{"compound": "Cm3CoAl3Ge2", "space_group": "P-62m", "method": "r2SCAN", "worst-axis ρ_0λ [×10⁻¹⁶ Ω m²]": 37.8, "spin polarization P of the electric current [%]": 67}
{"compound": "Ag2HgICl3", "space_group": "Cm", "method": "r2SCAN+rVV10", "Ag 4d electron count per atom (filled states)": 9.9, "centre of gravity of the occupied Ag 4d states with respect to the top of the valence band [eV]": -2.38, "Hg 5d electron count per atom (filled states)": 9.9, "centre of gravity of the occupied Hg 5d states with respect to the top of the valence band [eV]": -6.51, "I 5p electron count per atom (filled states)": 5.3, "centre of gravity of the occupied I 5p states with respect to the top of the valence band [eV]": -2.31}
{"compound": "La3Mg2Co", "space_group": "Cmmm", "method": "r2SCAN", "worst-axis ρ_0λ [×10⁻¹⁶ Ω m²]": 23.9}
{"compound": "AcNpPO2", "space_group": "Cmcm", "system": "237Np Mössbauer spectroscopy", "method": "r2SCAN", "isomer shift at Np nuclei (NpAl2 standard) [mm/s]": -12}
{"compound": "Na3YPa2Te6", "space_group": "C2/m", "method": "r2SCAN+rVV10", "Te 5p electron count per atom (filled states)": 4.6, "tellurium 5p band centre (filled states only, Fermi level at zero) [eV]": -3.33}
{"compound": "(NO2)8(IF6)(PF6)7", "space_group": "Cmmm", "method": "HSE06+D3", "calculated electronic band gap E_g with SOC included [eV]": 3.24, "mass per unit volume [g/cc]": 2.64, "signed distance to the hull of all other phases (positive above) [meV/atom]": 17}
{"compound": "Cs2PdSe8", "space_group": "I41/acd", "method": "PBE0", "formation energy from the elements [eV per atom]": -0.60}
{"compound": "La2PtIn3", "space_group": "P63/mmc", "method": "r2SCAN", "interband part of Im ε(ω) at a photon energy of 0.5 eV": 61, "interband part of Im ε(ω) at a photon energy of 0.75 eV": 52, "interband part of Im ε(ω) at a photon energy of 1 eV": 35, "interband part of Im ε(ω) at a photon energy of 1.25 eV": 27, "interband part of Im ε(ω) at a photon energy of 1.5 eV": 25, "interband part of Im ε(ω) at a photon energy of 2 eV": 25}
{"compound": "CdZn3O4", "space_group": "P3m1", "system": "at 300 K", "method": "r2SCAN", "lattice thermal conductivity κ_L in the a direction [W/m·K]": 16, "κ_L,b [W/m·K]": 16, "phonon thermal conductivity parallel to c [W/m·K]": 7.3}
{"compound": "Y3MgAlS7", "space_group": "P63", "method": "r2SCAN", "dimensionless Fröhlich coupling strength for electrons": 2.31, "electron polaron binding energy E_p [meV]": 94, "electron polaron effective mass [mₑ]": 2.3, "hole Fröhlich coupling constant": 1.71, "E_bind of the hole polaron [meV]": 69, "polaronic hole mass [mₑ]": 1.4}
{"compound": "CaTiPt2Sn", "space_group": "I-4m2", "method": "HISS", "V/N [Å3/atom]": 20.4}
{"compound": "ErRh3Si2", "space_group": "Imma", "method": "r2SCAN", "plasma energy [eV]": 2.58, "rms electron group velocity at E_F [×10⁵ m/s]": 5.22, "ρ·λ [×10⁻¹⁶ Ω m²]": 41.7, "min. plasma freq. [eV]": 1.69, "largest principal plasma frequency [eV]": 3.73, "ρλ product along the best axis [×10⁻¹⁶ Ω m²]": 23.1}